Within r2SCAN+rVV10, intermetallic Y₂InAl₂ (P4/mbm, no. 127) is found to have a cell volume of 235.3 Å³ and a number of atoms in the cell of 10.
the calcium zinc gallium oxide CaZnGa₄O₈ (F4̄3m, no. 216) was studied in PET-MAD-S 1.6 (machine-learned potential), where its cell volume V (56 atoms) equals 618.4 Å³.
Within DFT (r2SCAN), SrCuAsF₇ (Pc, no. 7) is found to have a cell volume V (40 atoms) of 557.6 Å³.
the manganese iron arsenide Mn₃FeAs₄ (P3̄m1, no. 164) was studied in DFT (r2SCAN), where its conventional cell volume (8 atoms) equals 136.1 Å³ and its volume per atom equals 17.01 Å³.
RuS2Br6 (C2/c) was studied in r2SCAN+rVV10, where its volume of the unit cell (Z = 4) equals 1051 Å³.
Within Stillinger-Weber (force field), HgZnS2 (R3m) is found to have a unit cell volume (hexagonal axes) of 267.8 Å³ and a number of formula units Z of 3.
Within DFT (r2SCAN), the indium chromium sulfide InCrS₂ (P6₃/mmc, no. 194) is found to have a unit-cell volume (8 atoms) of 159.3 Å³ and a volume per atom of 19.91 Å³.
Cd₂SeTe (P3m1, no. 156) was studied in DFT (PBE), where its unit cell volume equals 132.0 Å³ and its number of formula units Z equals 1.
the lithium copper sulfide LiCu₃S₂ (P1, no. 1) was studied in DFT (r2SCAN), where its conventional cell volume equals 106.2 Å³, its number of formula units Z equals 1 and its volume per atom equals 17.70 Å³.
Within rev-vdW-DF2, the palladium indium fluoride PdInF₆ (C2/m, no. 12) is found to have a unit-cell volume of 224.4 Å³ and a number of formula units Z of 2.
Within r2SCAN+rVV10, CaGa2As2 (R-3m) is found to have a cell volume V (hexagonal axes, Z = 3) of 339.6 Å³.
Within PET-OMat-S (machine-learned potential), intermetallic ScAu₄ (I4/m, no. 87) is found to have a unit cell volume of 180.9 Å³, a number of atoms in the cell of 10 and a volume per atom of 18.09 Å³.
Within DFT (r2SCAN), the scandium gallium nitride Sc₆Ga₂N (Fm3̄m, no. 225) is found to have a unit cell volume of 675.6 Å³ and a number of formula units Z of 4.
intermetallic NiSn (P6₃/mmc, no. 194) was studied in DFT (PBE), where its volume of the unit cell equals 70.24 Å³ and its number of atoms in the cell equals 4.
Within DFT (r2SCAN), SrCa2Mg (P4mm) is found to have a cell volume V of 161.4 Å³, a number of formula units Z of 1 and a volume per atom of 40.36 Å³.
CuIn₂PSe₂ (I4̄m2, no. 119) was studied in sX-LDA, where its unit cell volume equals 294.4 Å³, its number of atoms in the cell equals 12 and its volume per atom equals 24.54 Å³.